r2SCAN+rVV10 run on CuIn5Se4S4 (P-42m) finished: Cv (T = 50 K) = 127 J/(mol K), Cv (T = 100 K) = 225 J/(mol K), Cv (T = 200 K) = 304 J/(mol K), Cv (T = 298 K) = 326 J/(mol K), Cv (T = 600 K) = 343 J/(mol K), Cv (T = 1000 K) = 347 J/(mol K)